Zr4RhIr (space group I422), (101) surface, ending in Zr over Ir by DFT-r2SCAN -> workfunction 3.76 eV
Hf2Ni3Rh3(112) surface (space group Pmmm), outermost layer Hf2Ni3Rh3, subsurface Hf2Ni3Rh3 by DFT-r2SCAN -> workfunction 4.57 eV
Co9NbTa2(0001) surface (space group R-3m), 12.3 Å film by DFT-PBEsol -> workfunction 4.99 eV
Cu2NiSn4(10-11) surface (space group R-3m), 10.8 Å film by HSE12s -> workfunction 4.40 eV